{"formula": "TiTaMo6", "sg": "P4/mmm", "xc": "PET-MAD-S 1.6 (machine-learned potential)", "unit-cell volume [Å³]": 127.4, "number of atoms in the cell": 8}